compound, symmetry, theory, remark, magnetic moment per formula unit [μB]
Ce2TeH4, R-3m, optB86b-vdW+SOC, another spin order may be lower, 1.93